DFT results

With r²SCAN with HSE06 band edges, we obtain for the point defect O_F in monoclinic Ba2F10Mg3 (C2/m, #12) (atomic position 4i: 0.37, 0, 0.26) a zero phonon line (electron capture at charge 0) of 5.10 eV, a relaxation energy (electron capture at charge 0) of 1.82 eV, a mean phonon energy (electron capture at charge 0) of 43 meV, a lower bound on the Huang Rhys factor (electron capture at charge 0) of 41.8 and an emission peak if radiative (electron capture at charge 0) of 3.28 eV. With r²SCAN+rVV10, we obtain for the (301) surface plane of tetragonal GePd3 (I4/mcm, #140) a surface energy of 1.80 J/m2. Calculations on the (001) surface plane of orthorhombic GaOY3 (Cmcm, #63) (a half layer of O termination above Y) with DFT (r2SCAN) yield a work function of 2.65 eV. Calculations on monoclinic ordered Cd0.25Mg0.75Se0.5S0.25Te0.25 (Cm, #8) with HSE12 yield a calculated band gap of 2.77 eV.